CaF$_6$InLi (space group No. 143) was studied in r2SCAN meta-GGA, where its volume of the unit cell (Z = 1) equals 98.10 Å³.

Rh$_6$ScZr (space group No. 123) was studied in r2SCAN meta-GGA, where its volume of the unit cell equals 119.8 Å³, its number of atoms in the cell equals 8 and its volume per atom equals 14.98 Å³.

Within DFT-LDA, I$_6$Na$_2$Pt (space group No. 148) is found to have a volume of the unit cell (hexagonal axes) of 866.8 Å³, a number of atoms in the cell of 27 and a volume per atom of 32.10 Å³.

Within SCC-DFTB (tight binding), Ag (space group No. 225) is found to have a volume of the unit cell (4 atoms) of 77.06 Å³.

tetragonal OSn was studied in rev-vdW-DF2, where its volume of the unit cell equals 71.65 Å³, its number of atoms in the cell equals 4 and its volume per atom equals 17.91 Å³.

Within MACE-MPA-0 (machine-learned potential), Fe$_5$Ge$_7$ (space group No. 107) is found to have a volume of the unit cell of 348.0 Å³ and a number of formula units Z of 2.

Within LAK, ZrPd2Sn (space group Fm-3m) is found to have a volume of the unit cell (16 atoms) of 303.2 Å³ and a volume per atom of 18.95 Å³.

Within r2SCAN meta-GGA, PTa (space group No. 189) is found to have a volume of the unit cell (Z = 3) of 107.2 Å³.

Within PET-MAD-S 1.6 (machine-learned potential), F$_6$InNaTi (space group No. 149) is found to have a volume of the unit cell of 153.7 Å³ and a number of formula units Z of 1.

NiPd$_2$Sn (space group No. 59) was studied in GGA-PBE, where its volume of the unit cell equals 123.7 Å³, its number of formula units Z equals 2 and its volume per atom equals 15.46 Å³.

Within PBE0, O$_6$Te$_2$Th (space group No. 14) is found to have a volume of the unit cell (Z = 4) of 591.5 Å³ and a volume per atom of 16.43 Å³.

Within r2SCAN meta-GGA, LuSc3(BO3)4 (space group P-1) is found to have a volume of the unit cell of 206.4 Å³, a number of atoms in the cell of 20 and a volume per atom of 10.32 Å³.

GaN$_2$Ni$_4$Zn (space group No. 187) was studied in PET-OMat-S (machine-learned potential), where its volume of the unit cell equals 85.93 Å³, its number of atoms in the cell equals 8 and its volume per atom equals 10.74 Å³.

Within PET-MAD-S 1.6 (machine-learned potential), F$_6$GeLiNa (space group No. 149) is found to have a volume of the unit cell (Z = 1) of 106.3 Å³.

Within r²SCAN+rVV10, Bi$_3$O$_7$Ta (space group No. 2) is found to have a volume of the unit cell (Z = 4) of 688.6 Å³.

InLaNSb (space group No. 156) was studied in HSE06 hybrid DFT, where its volume of the unit cell equals 101.0 Å³ and its number of formula units Z equals 1.

HfMo$_4$Zr (space group No. 216) was studied in MACE-MPA-0 (machine-learned potential), where its volume of the unit cell (24 atoms) equals 434.4 Å³.

CuGe$_4$Ni$_3$ (space group No. 6) was studied in r²SCAN+rVV10, where its volume of the unit cell (Z = 1) equals 109.1 Å³.

Within SevenNet-0 (machine-learned potential), BaCuO$_5$Y$_2$ (space group No. 71) is found to have a volume of the unit cell (18 atoms) of 253.2 Å³ and a volume per atom of 14.07 Å³.

Within GGA-PBEsol, Ba$_6$BiK$_3$O$_3$Sb$_2$ (space group No. 12) is found to have a volume of the unit cell of 897.2 Å³ and a number of atoms in the cell of 30.

beta-NNb$_2$ was studied in r2SCAN meta-GGA, where its volume of the unit cell (9 atoms) equals 121.2 Å³.

CuAgGa2S3Te (space group Cm) was studied in r2SCAN meta-GGA (remark: doubtful: two programs disagree under PBEsol), where its volume of the unit cell equals 349.9 Å³, its number of formula units Z equals 2 and its volume per atom equals 21.87 Å³.

Hg$_2$SeTe (space group No. 156) was studied in SG4, where its volume of the unit cell equals 254.2 Å³ and its number of atoms in the cell equals 8.

Within GGA-PBEsol, Ba3Sc2Cu2O5S2 (space group I4/mmm) is found to have a volume of the unit cell of 451.6 Å³ and a number of formula units Z of 2.

Within vdW-DF3-opt1, HfZr$_2$ (space group No. 187) is found to have a volume of the unit cell (3 atoms) of 66.03 Å³.

Within r2SCAN meta-GGA, NaMn2(PO4)(P2O7) (space group C2/c) is found to have a volume of the unit cell (68 atoms) of 786.8 Å³.

Within r2SCAN meta-GGA, Ba$_2$IrZn (space group No. 38) is found to have a volume of the unit cell of 252.7 Å³ and a number of formula units Z of 2.

Within r2SCAN meta-GGA, H$_3$In$_3$SiTe$_3$ (space group No. 8) is found to have a volume of the unit cell (20 atoms) of 589.2 Å³.

Ru3Co (space group Pmm2) was studied in GGA-PBEsol, where its volume of the unit cell equals 50.29 Å³ and its number of formula units Z equals 1.

Within OFR2, Au$_3$Ho (space group No. 59) is found to have a volume of the unit cell (Z = 2) of 152.4 Å³.

Nb (space group Im-3m) was studied in SevenNet-l3i5 (machine-learned potential), where its volume of the unit cell (2 atoms) equals 36.62 Å³ and its volume per atom equals 18.31 Å³.

Cs$_2$F$_4$OTe (space group No. 63) was studied in r2SCAN meta-GGA, where its volume of the unit cell equals 700.8 Å³ and its number of formula units Z equals 4.